DFT results

We ran HSE on RbKCaH4 in I4mm and found that its computed band gap is 4.49 eV. When Ca3MgB8O16 in P21 is calculated with HSE, the computed least direct gap is 7.82 eV. We ran MS0 on VNi2Ga in P4/mmm (remark: doubtful: it includes the strain energy of another functional's geometry) and found that its formation energy is -0.30 eV per atom. We ran TM on Hf3TaN in Pm-3m and found that its density of states within about 0.2 eV of the Fermi level is 0.540 states/eV per atom. We ran r2SCAN+rVV10 on Rb2SnBr5Cl in I4mm and found that its nearest neighbours (Sn–Cl) is 2.46 Å, its nearest neighbours (Sn–Br) is 2.61 Å and its nearest neighbours (Rb–Br) is 3.71 Å. When CdSnAsP in I212121 is calculated with r2SCAN+rVV10, the percent change of axes for 1 percent of volume (a) is 0.35, the percent change of axes for 1 percent of volume (b) is 0.31 and the percent change of axes for 1 percent of volume (c) is 0.34. We ran r2SCAN with HSE06 band edges on a missing selenium atom (V(Se)) in wurtzite ZnSe in P63mc (under the most favorable growth conditions for the defect) and found that its formation energy with Fermi level in mid gap is 2.04 eV. When Nb2V3Ir in P63/mmc is calculated with r²SCAN, the elastic constant (C11) is 339 GPa, the elastic constant (C12) is 161 GPa, the elastic constant (C13) is 166 GPa, the elastic constant (C33) is 402 GPa and the elastic constant (C44) is 88.6 GPa.